When In<sub>3</sub>Li<sub>3</sub>SiTe<sub>4</sub>Se<sub>4</sub> (No. 81) is calculated with derived from HSE06, and from the study of doping limits (r2SCAN+rVV10, against HSE06's band edges), the width of the Fermi-level window between the doping limits is 0.68 eV. We ran derived from HSE06, and from the study of doping limits (r2SCAN+rVV10, against HSE06's band edges) on ordered Cd<sub>0.75</sub>Zn<sub>0.25</sub>Te (No. 215) and found that its width of the Fermi-level window between the doping limits is 2.15 eV.